DFT results

Calculations on monoclinic VMnBr4 (P2/m) with DFT-HSE06 yield a theoretical smallest direct band-gap energy E_g,dir of 3.98 eV. With r2SCAN with HSE06 band edges, we obtain for Cu incorporated on the Mg sublattice (CuMg) in orthorhombic MgSe2O5 (Pbcn) (optimal growth conditions for forming the defect) (remark: further charges may be stable) a defect formation energy at mid-gap of 0.40 eV. With r2SCANh, we obtain for CdMg7S6Se2 (P3m1) a theoretical E_g (direct) of 3.530 eV. Calculations on n-type carriers in monoclinic AgAsO3 (C2/m) with r2SCAN + spin-orbit coupling (remark: The undoped crystal's own electrons and holes change the coefficient by 10 μV/K or more up to 10¹⁸ per cm³ at 900 K, and the second set's often at heavier doping and lower temperature too. Those values hang on the gap, and on giving electrons and holes the same relaxation time. r2SCAN usually makes a gap too narrow. HSE06 gives these bands a gap of 1.97 eV) yield a thermopower at 600 K for a doping level of 1e+18 cm⁻³ of -427 μV/K, a thermopower at 600 K for a doping level of 1e+19 cm⁻³ of -235 μV/K and a thermopower at 600 K for a doping level of 1e+20 cm⁻³ of -84 μV/K.